Task: estimate the DFT (r2SCAN) result for Ba2BiGa11O20 (Cm, No. 8).
Answer: C44 64.4 GPa, C55 52.5 GPa, C66 38.8 GPa, C15 9.8 GPa, C25 11.9 GPa and C35 0.1 GPa

Q: What does DFT (LDA) give for Ag2P4Sr3Zn2 (P-3m1, No. 164)?
A: The density of states within about 0.4 eV of the Fermi energy is 0.114 states/eV per atom.

Task: estimate the DFT (r2SCAN) result for Al2La3O9Rh (P-3m1, No. 164).
Answer: electron density-of-states effective mass 3.1 m_0, 300 K effective density of conduction-band states NC 1.4e+20 per cm³, energy distance from the lowest conduction band to the next 0.00 eV, effective mass (holes) 3.1 m_0, effective hole mass for density of states calculations 12 m_0 and valence band effective density of states Nv at 300 K 9.9e+20 per cm³

Q: What does Boltzmann equation in PET-MAD, on a structure that the potential relaxed and DFT didn't, with Ge's mass set to 24.3 give for GST124 (R-3m, No. 166) (temperature: 300, grain: 20, mass of: Ge, mass: 24.3)?
A: The phonon mean free path at 50% cumulative lattice thermal conductivity at 300 K (BTE, machine-learning potential, one element's mass changed) is 18.2 nm and the average lattice thermal conductivity at 300 K for a grain size of 20 nm (BTE, machine-learning potential, atomic mass of one element changed) is 0.84 W/(m K).

Task: estimate the DFT (r2SCAN) result for AuSe2Sn (R-3m, No. 166).
Answer: DOS at the Fermi level (SOC included) 0.22 per eV per atom

Task: estimate the Boltzmann equation in the hybrid HSE06 result for rutile-type manganese(II) fluoride (temperature: 300) (remark: without scattering by spins).
Answer: direction-averaged lattice thermal conductivity κ_lat at 300 K from the HSE06 phonon BTE 7.50 W/(m K), min. principal κL (300 K, BTE, HSE06) 6.49 W/(m K) and κL anisotropy (max/min) at 300 K from the HSE06 phonon BTE 1.46
When it is measured, the thermal conductivity is 7.7 W/(m K) (single crystal, along a, 300 K).

Q: What does DFT (r2SCAN) give for Ta4Nb5W (P4/mmm)?
A: The calculated bandgap is 0.00 eV.

Task: estimate the DFT-PBEsol result for a two-dimensional (2D) nanosheet of FIPb (ΔL/L0 = +2% along the in-plane direction orthogonal to a shortest lattice vector, other dimensions clamped) (remark: without LO-TO splitting).
Answer: ω_max(Γ) 325 cm⁻¹